1. InGaPAs (P2221): BLYP cell volume V (8 atoms) 214.3 Å³
2. PtSbTe4 (P2/m): r²SCAN+rVV10 cell volume V (Z = 1) 170.0 Å³